formula & symmetry & case & method & remark & result \\
\hline
Sr3Ga3SbSi2O14 & P321 & W on Sb's site & HSE & - & transition level above valence band (+1/0) 3.98 eV; transition level below conduction band (+1/0) 1.54 eV; transition level above valence band (0/-1) 4.95 eV; transition level below conduction band (0/-1) 0.56 eV \\
diamond-cubic Ge & Fd-3m & As on Ge's site next to Bi on Ge's site & r²SCAN & - & transition level above valence band (+2/0) 0.14 eV \\
HfZrO4 & Pc & La on Zr's site next to Y on Hf's site, an ordered alloy & PBE0 & the host may rearrange around La_Zr–Y_Hf(+2); the host may rearrange around La_Zr–Y_Hf(+1) & transition level above valence band (+2/+1) 0.85 eV \\
2H-MoS$_2$ & - & Zn$_{Mo}$ & HSE & further charges may be stable & transition level above valence band (0/-1) 0.28 eV; transition level below conduction band (0/-1) 1.18 eV; transition level above valence band (-1/-2) 1.15 eV; transition level below conduction band (-1/-2) 0.30 eV \\
AgZnPS$_4$ & Pna2$_1$, No. 33 & Sr$_{Ag}$ & r2SCAN with HSE06 band edges & - & transition level above valence band (+1/-1) 2.44 eV; transition level below conduction band (+1/-1) 0.96 eV \\
MgGa$_4$O$_7$ & C2/c, No. 15 & V$_{Mg}$ & r2SCAN with HSE06 band edges & further charges may be stable & transition level above valence band (+2/+1) 1.28 eV; transition level below conduction band (+2/+1) 3.22 eV; transition level above valence band (+1/0) 1.31 eV; transition level below conduction band (+1/0) 3.20 eV; transition level above valence band (0/-1) 1.45 eV; transition level below conduction band (0/-1) 3.05 eV \\
Cs5BiMo4O16 & C2/c & Bi on Cs's site, site 4e at 0 0.06 0.25 & HSE & further charges may be stable & transition level above valence band (+4/+2) 0.92 eV; transition level below conduction band (+4/+2) 3.95 eV; transition level above valence band (+2/+1) 3.43 eV; transition level below conduction band (+2/+1) 1.44 eV; transition level above valence band (+1/0) 3.81 eV; transition level below conduction band (+1/0) 1.06 eV \\
monoclinic wolframite ScNbO$_4$ & - & Sc$_{i}$ & HSE & - & transition level above valence band (+3/+2) 3.54 eV; transition level below conduction band (+3/+2) 1.67 eV; transition level above valence band (+2/+1) 3.99 eV; transition level below conduction band (+2/+1) 1.22 eV; transition level above valence band (+1/0) 4.42 eV; transition level below conduction band (+1/0) 0.79 eV \\
HfTiO4 & I41/a & Al on Ti's site & r2SCAN with HSE06 band edges & - & transition level above valence band (+1/0) 0.79 eV; transition level below conduction band (+1/0) 4.17 eV; transition level above valence band (0/-1) 0.82 eV; transition level below conduction band (0/-1) 4.14 eV \\
LiNbCl$_6$ & R$\bar{3}$, No. 148 & Mo$_{Nb}$ & r2SCAN+rVV10 with HSE06 band edges & The perfect crystal gains by a distortion that a defect or a carrier set off in another calculation, so it is probably unstable at 0 K, and these numbers are for the undistorted form & transition level above valence band (+1/0) 1.60 eV; transition level below conduction band (+1/0) 1.53 eV; transition level above valence band (0/-1) 2.32 eV; transition level below conduction band (0/-1) 0.81 eV \\
MgCd$_3$S$_4$ & P$\bar{4}$3m, No. 215 & Cd$_{i}$ & r2SCAN+rVV10 with HSE06 band edges & further charges may be stable & transition level above valence band (+2/0) 2.36 eV; transition level below conduction band (+2/0) 0.34 eV \\
epsilon-MoO$_3$ & - & Ta$_{Mo}$ & r2SCAN+rVV10 with HSE06 band edges & further charges may be stable & transition level above valence band (+2/0) 1.26 eV; transition level below conduction band (+2/0) 2.03 eV; transition level above valence band (0/-1) 1.42 eV; transition level below conduction band (0/-1) 1.87 eV \\
Sr$_8$PtSi$_2$O$_{14}$ & C2, No. 5 & Sr$_{Pt}$ & r2SCAN with HSE06 band edges & further charges may be stable & transition level above valence band (-1/-2) 1.48 eV; transition level below conduction band (-1/-2) 2.55 eV \\
RbLaW$_2$O$_8$ & C2/m, No. 12 & Rb$_{La}$ & r2SCAN with HSE06 band edges & further charges may be stable & transition level above valence band (-1/-2) 1.13 eV; transition level below conduction band (-1/-2) 4.06 eV \\
CuInSiS4 & I-4 & S vacancy & r2SCAN with HSE06 band edges & - & transition level above valence band (+2/0) 0.58 eV; transition level below conduction band (+2/0) 2.13 eV; transition level above valence band (0/-1) 2.48 eV; transition level below conduction band (0/-1) 0.24 eV \\
SrBi$_6$O$_4$(PO$_4$)$_4$ & P$\bar{1}$, No. 2 & H$_{i}$ & HSE & - & transition level above valence band (+1/-1) 3.70 eV; transition level below conduction band (+1/-1) 1.23 eV \\
CsTmS$_2$ & R$\bar{3}$m, No. 166 & S$_{i}$ & HSE & 4f levels left out & transition level above valence band (+2/0) 0.45 eV; transition level below conduction band (+2/0) 2.55 eV; transition level above valence band (0/-2) 2.99 eV; transition level below conduction band (0/-2) 0.01 eV \\
cubic Y$_2$O$_3$ & Ia$\bar{3}$, No. 206 & Ca$_{Y}$–Ge$_{Y}$ center & PBE0 & some electrons of Ca_Y–Ge_Y(-3) may be the host's own & transition level above valence band (-2/-3) 5.72 eV \\
AgAuO$_2$ & P2$_1$/c, No. 14 & C$_{O}$ & DD-RSH-CAM & further charges may be stable & transition level above valence band (0/-1) 1.58 eV; transition level below conduction band (0/-1) 0.71 eV \\
WSb$_2$O$_6$ & P$\bar{1}$, No. 2 & Sn$_{Sb}$, lattice site 2i, frac. coords [0.38, 0.92, 0.33] & HSE & further charges may be stable & transition level above valence band (+1/-1) 1.24 eV; transition level below conduction band (+1/-1) 1.21 eV \\
Ba$_3$In$_2$P$_4$ & C2/c, No. 15 & Sn$_{In}$ & HSE & further charges may be stable & transition level above valence band (+1/-1) 1.44 eV; transition level below conduction band (+1/-1) 0.38 eV; transition level above valence band (-1/-2) 1.58 eV; transition level below conduction band (-1/-2) 0.24 eV \\
AgScP$_2$S$_6$ & P$\bar{3}$1c, No. 163 & O$_{S}$ & r2SCAN+rVV10 with HSE06 band edges & further charges may be stable & transition level above valence band (0/-2) 2.92 eV; transition level below conduction band (0/-2) 0.04 eV \\
monoclinic HfO$_2$ & - & La$_{Hf}$ & PBE0 & the host may rearrange around La_Hf(+1); the host may rearrange around La_Hf(+2) & transition level above valence band (+2/+1) 0.59 eV \\
Y$_3$AlO$_6$ & Cmc2$_1$, No. 36 & N$_{O}$, 4a site at (0, 0.45, 0.71) & r2SCAN with HSE06 band edges & - & transition level above valence band (+3/+2) 0.93 eV; transition level below conduction band (+3/+2) 5.15 eV; transition level above valence band (+2/+1) 1.12 eV; transition level below conduction band (+2/+1) 4.95 eV; transition level above valence band (+1/0) 1.62 eV; transition level below conduction band (+1/0) 4.46 eV \\